Formula; Symmetry; Functional; Ti 3d orbital occupancy per atom; Occupied Ti 3d band center relative to the Fermi level [eV]; Fe 3d orbital occupancy per atom; Occupied Fe 3d band center relative to the Fermi level [eV]; H 1s orbital occupancy per atom; Occupied H 1s band center relative to the Fermi level [eV]
beta-TiFeH; Pmma; r2SCAN; 2.9; -2.16; 6.9; -2.24; 1.3; -7.42